| Crystal | Space group | Theory | Result |
|---|---|---|---|
| V2MnFe6Al3 | Immm | r2SCAN | shear modulus of elasticity 163 GPa; elastic modulus (E) 394 GPa |
| Yb2Sn | P63/mmc | r2SCAN | shear modulus of elasticity 29.5 GPa; elastic modulus (E) 72.7 GPa; negative ratio of transverse to axial strain 0.23; crystal density 9.19 g cm⁻³; bulk modulus under hydrostatic loading 44.2 GPa; A^U 0.27 |
| C12H20Si2 | C2221 | r2SCAN+rVV10 | shear modulus of elasticity 4.0 GPa; elastic modulus (E) 10.5 GPa; negative ratio of transverse to axial strain 0.32; crystal density 1.15 g cm⁻³; bulk modulus under hydrostatic loading 9.2 GPa; A^U 2.8 |
| HfTi5C5 | C2/m | r2SCAN | shear modulus of elasticity 163 GPa; elastic modulus (E) 393 GPa; negative ratio of transverse to axial strain 0.20; crystal density 6.24 g cm⁻³; bulk modulus under hydrostatic loading 220 GPa; A^U 0.05 |
| Li2C2 | Immm | r2SCAN | shear modulus of elasticity 30 GPa; elastic modulus (E) 74 GPa |
| Sc2Zr7N10 | P63/mmc | r2SCAN | shear modulus of elasticity 128 GPa; elastic modulus (E) 323 GPa |
| LuFe10Ge2 | Immm | r2SCAN | shear modulus of elasticity 74 GPa; elastic modulus (E) 189 GPa |
| Ba2TiSe2S2 | I4/mmm | r2SCAN+rVV10 | shear modulus of elasticity 30.4 GPa; elastic modulus (E) 77.9 GPa; negative ratio of transverse to axial strain 0.28; crystal density 4.87 g cm⁻³; bulk modulus under hydrostatic loading 59.2 GPa; A^U 0.59 |
| Sc2AsTe | R-3m | r2SCAN | shear modulus of elasticity 51.7 GPa; elastic modulus (E) 127 GPa; negative ratio of transverse to axial strain 0.23; crystal density 5.29 g cm⁻³; bulk modulus under hydrostatic loading 78.3 GPa; A^U 0.46 |
| ScGe3 | Cmcm | r2SCAN | shear modulus of elasticity 62 GPa; elastic modulus (E) 150 GPa |
| Ni3(SeO3)3·H2O | P-1 | r2SCAN+U | shear modulus of elasticity 29.6 GPa; elastic modulus (E) 73.4 GPa; negative ratio of transverse to axial strain 0.24; crystal density 4.31 g cm⁻³; bulk modulus under hydrostatic loading 45.0 GPa; A^U 0.52 |
| MgSb4Se7 | P-3m1 | r2SCAN+rVV10 | shear modulus of elasticity 22.4 GPa; elastic modulus (E) 56.1 GPa; negative ratio of transverse to axial strain 0.25; crystal density 5.63 g cm⁻³; bulk modulus under hydrostatic loading 34.4 GPa; A^U 1.1 |